First-principles data

Q: What does r2SCAN give for aluminum replacing germanium (Al_Ge) (next to 2 Si and 2 Sn) in Sn3Ge2Si7 [Pm, #6] (1 out of 4)?
A: The substitution energy is 0.44 eV.

Task: estimate the r²SCAN+rVV10 result for CuBe2BSe4 [I-42m].
Answer: net magnetic moment μ 0.00 Bohr magnetons per atom

Q: What does optB88-vdW give for BaPtTlSn2 [Imm2]?
A: The average volume per atom is 29.5 Å^3/atom.

Task: estimate the r2SCAN result for InZn3Ag4Ca2 [P-4m2, #115].
Answer: CIELAB lightness L* 93, CIELAB a* -1, color parameter b* 5 and C* 5

Q: What does r2SCAN give for Au2O2(SO4) [Pc]?
A: The modulus of rigidity is 25.8 GPa, the Young's modulus E is 65.2 GPa, the ν is 0.27, the D_calc is 7.15 g/cm³, the bulk modulus −V(∂P/∂V) is 37.6 GPa and the universal elastic anisotropy index is 3.5.

Task: estimate the r2SCAN result for SnTi2HfC [P4/mmm, #123].
Answer: net magnetic moment μ 0.00 Bohr magnetons per atom

Q: What does r²SCAN with HSE06 band edges give for arsenic replacing sulfur (As_S) in Ir2S3 [Pbcn, #60] (Wyckoff 8d, x = 0.15, y = 0.11, z = 0.39, optimal growth conditions for forming this defect)?
A: The formation energy at the VBM for charge state 0 is 1.94 eV and the formation energy at the VBM for charge state -1 is 1.98 eV.

Task: estimate the r2SCAN result for Ga4NiGd [Cmcm, #63].
Answer: unsigned quadrupole coupling constant (QCC) of Ni 6.52 MHz and highest nuclear quadrupole resonance frequency of nickel 3.27 MHz

Task: estimate the PBEsol result for tantalum replacing yttrium (Ta_Y) in beta-Y2Si2O7 (1 out of 6).
Answer: net spin magnetisation per cell 2 μB and max. atomic spin moment ms 0.922 μB

Task: estimate the r2SCAN result for Ca2MgIn2 [C2/m].
Answer: average volume per atom 29.1 Å^3/atom

Q: What does HSE06 give for GaCuCs4Te4 [P-1, #2]?
A: The calculated smallest valence-to-conduction band separation at the same k-point is 1.80 eV.

Q: What does r2SCAN give for MgTlNaF6 [P42nm, #102]?
A: The principal EFG component Vzz at the Mg site is 0.49 ×10²¹ V/m², the η of the EFG at Mg is 0.83, the unsigned quadrupole coupling constant (QCC) of Mg is 2.34 MHz and the highest nuclear quadrupole resonance frequency of magnesium is 0.636 MHz.